{"compound": "Ti51Hf26Nb18Al5 glass", "method": "r2SCAN", "remark": "a learned potential made the glass; some cells are partly ordered; this method failed its lab check", "thermal conductivity κ at 600 K [W m-1 K-1]": 9.43}
{"compound": "Cu58Mo42 glass", "method": "r2SCAN", "remark": "a learned potential made the glass; the alloy has partly unmixed; some cells are partly ordered; this method failed its lab check", "thermal conductivity κ at 100 K [W m-1 K-1]": 2.62, "thermal conductivity κ at 150 K [W m-1 K-1]": 3.73, "thermal conductivity κ at 200 K [W m-1 K-1]": 4.78, "thermal conductivity κ at 250 K [W m-1 K-1]": 5.80, "thermal conductivity κ at 400 K [W m-1 K-1]": 8.81, "thermal conductivity κ at 500 K [W m-1 K-1]": 10.8}
{"compound": "amorphous Mo54B40P6", "method": "r2SCAN", "remark": "a learned potential made the glass; this method failed its lab check", "thermal conductivity κ at 100 K [W m-1 K-1]": 2.03, "thermal conductivity κ at 150 K [W m-1 K-1]": 2.91, "thermal conductivity κ at 200 K [W m-1 K-1]": 3.74, "thermal conductivity κ at 250 K [W m-1 K-1]": 4.56, "thermal conductivity κ at 400 K [W m-1 K-1]": 7.03, "thermal conductivity κ at 500 K [W m-1 K-1]": 8.70}
{"compound": "W76Si24 glass", "method": "r2SCAN", "remark": "a learned potential made the glass; this method failed its lab check", "thermal conductivity κ at 600 K [W m-1 K-1]": 9.54}
{"compound": "W55Mo45 glass", "method": "r2SCAN", "remark": "a learned potential made the glass; some cells are partly ordered; this method failed its lab check", "thermal conductivity κ at 100 K [W m-1 K-1]": 2.71, "thermal conductivity κ at 150 K [W m-1 K-1]": 3.86, "thermal conductivity κ at 200 K [W m-1 K-1]": 4.97, "thermal conductivity κ at 250 K [W m-1 K-1]": 6.07, "thermal conductivity κ at 400 K [W m-1 K-1]": 9.43, "thermal conductivity κ at 500 K [W m-1 K-1]": 11.7}